DFT results

We ran DFT (r2SCAN) on Cu2O2F in No. 15 and found that its mean atomic volume is 11.0 A^3/atom.
We ran DFT (r2SCAN) on CaYNiGa3 in No. 59 and found that its mean atomic volume is 20.4 A^3/atom.
We ran r2SCAN+rVV10 on LaGa2Br5 in No. 15 and found that its energy above the hull (EAH) is 139 meV atom⁻¹, its cohesive energy is 3.54 eV/atom and its mass density is 4.16 g/cm³.
When the (114) face of Hg3BeS4 in No. 121 is calculated with r2SCAN+rVV10, the surface energy γ is 0.51 J m⁻².
We ran r2SCAN+rVV10 on C10H6Br2 in Pnma and found that its energy separation between the two highest valence bands is 0.00 eV.
When amorphous C47Si46H7 at 2.672 g/cm³ is calculated with r2SCAN+rVV10 (remark: a learned potential made the glass; this method failed its lab check; its conductivities tend to be low), the thermal conductivity at 300 K from Allen-Feldman theory is 1.29 W/(m·K) and the heat diffusivity at 300 K is 0.631 mm²/s.
When A-site-ordered perovskite YCu3Mn4O12 is calculated with r2SCAN+U, the mass density is 6.00 g/cm³, the decomposition energy (negative if stable) is 6 meV atom⁻¹ and the total DOS at the Fermi energy is 0.14 per eV per atom.
We ran DFT (r2SCAN) on Li2HfS3 in No. 12 and found that its EFG tensor eigenvalue Vzz for Hf is -1.52 ×10²¹ V/m², its ηQ(Hf) is 0.18, its magnitude of e²qQ/h at the Hf site is 124 MHz and its highest Hf NQR frequency is 26.5 MHz.
We ran DFT (r2SCAN) on Ba3Al2Si3 in Cmcm and found that its avg. Bader vol. (Ba) is 29.8 Å3, its avg. Bader vol. (Al) is 12.6 Å3 and its avg. Bader vol. (Si) is 37.2 Å3.
When Hf3GeO8 in No. 121 is calculated with DFT (r2SCAN), the hole Fröhlich mass is 2.2 mₑ and the me* (Fröhlich model) is 1.4 mₑ.
We ran r2SCAN+rVV10 on non-crystalline Si–Ti–Nb–O (11.7 at.% Si, 10.1 at.% Ti, 9.8 at.% Nb and 68.3 at.% O) (remark: a learned potential made the glass) and found that its Cahill-Watson-Pohl minimum thermal conductivity at T = 300 K is 0.92 W/(m·K), its Cahill-Pohl minimum thermal conductivity at high temperature is 1.0 W/(m·K), its longitudinal acoustic (LA) sound velocity vLA is 4.88 km s⁻¹ and its vT is 2.81 km s⁻¹.
When the (101) face of zircon-type TmPO4 (top layer Tm, then 2 O, from the bulk band edges) is calculated with hybrid DFT (HSE06) (remark: 4f levels left out), the surface ionization potential is 6.50 eV.
When TiTa4VW4 in No. 166 is calculated with DFT (r2SCAN), the mass density is 15.69 g/cm³, the decomposition energy (negative if stable) is 75 meV atom⁻¹, the cohesive energy is 7.34 eV/atom and the total DOS at the Fermi energy is 0.93 per eV per atom.
When C7H8O2S in No. 14 is calculated with r2SCAN+rVV10, the energy above the hull (EAH) is 194 meV atom⁻¹, the cohesive energy is 4.76 eV/atom and the mass density is 1.51 g/cm³.
When NH4GdP4O12 in C2/c is calculated with DFT (r2SCAN), the formation energy is -2.15 eV/atom.
When the (310) surface of Ca3PI3 in I4132 (ending in half a plane of I over Ca, from the bulk band edges) is calculated with hybrid DFT (HSE06), the surface ionization potential is 5.43 eV.
We ran r2SCAN+rVV10 with HSE06 band edges on the orthorhombic ZnSiN2 (010)/cubic Ca2Ta2O7 (100) heterointerface and found that its valence band offset Ev(film) − Ev(substrate) is -0.62 eV and its conduction band offset Ec(film) − Ec(substrate) is 0.55 eV.
When LaGe5 in No. 71 is calculated with DFT (r2SCAN), the shear modulus is 42.3 GPa, the modulus of elasticity is 107 GPa, the Poisson's ratio σ is 0.26, the mass density is 6.56 g/cm³, the incompressibility K is 73.5 GPa and the elastic anisotropy index Aᵁ is 0.32.
When Co2PdNi2 in C2/m is calculated with mTASK, the calculated band-gap energy is 0.00 eV.
We ran DFT (r2SCAN) on PtAuIn2 in No. 164 and found that its shear modulus is 22.7 GPa, its modulus of elasticity is 63.5 GPa, its Poisson's ratio σ is 0.40, its mass density is 12.1 g/cm³, its incompressibility K is 101 GPa and its elastic anisotropy index Aᵁ is 5.6.
When CsBiSn2Br8 in No. 2 is calculated with r2SCAN+rVV10, the formation energy is -0.99 eV/atom.
We ran HSE06 with spin–orbit coupling on holes in SrTeO3·H2O in No. 14 (remark: The holes are so heavy that they may hop rather than move in bands, which the calculation assumes) and found that its maximum S²σ/τ at 300 K is 6.2 ×10¹⁰ W/(m K² s), its maximum S²σ/τ at 600 K is 8.1 ×10¹⁰ W/(m K² s) and its maximum S²σ/τ at 900 K is 8.5 ×10¹⁰ W/(m K² s).
We ran HISS on C49 TiSi2 and found that its N(E) within ~0.2 eV of EF is 0.184 states/eV per atom.
When Ba2MnS3 in No. 62 is calculated with r2SCAN+rVV10, the spacing between the uppermost valence band and the next one of like spin is 0.00 eV.